When NaGa4 [I4/mmm] is calculated with r²SCAN, the reflectance (λ = 450 nm) is 63 %, the reflectance (λ = 550 nm) is 60 %, the reflectance (λ = 633 nm) is 61 % and the reflectance (λ = 650 nm) is 61 %. When BaAu₄Bi [F4̄3m, No. 216] is calculated with r²SCAN, the ε″ (interband, 3 eV) is 9.0 and the ε″ (interband, 5 eV) is 6.2. We ran HSE on Zn3GeF8 [Cm] and found that its calculated band gap Eg is 5.53 eV. We ran HSE06+SOC on the Ga₀.₅In₀.₅As–Ga₀.₆₈₇₅In₀.₃₁₂₅As heterointerface grown on In₀.₃₇₅Al₀.₆₂₅As(001) and found that its valence band discontinuity ΔEv (positive if higher in Ga0.5In0.5As) is 0.00230 eV, its calculated bandgap of Ga0.5In0.5As is 0.703 eV and its calculated bandgap of Ga0.6875In0.3125As is 0.719 eV.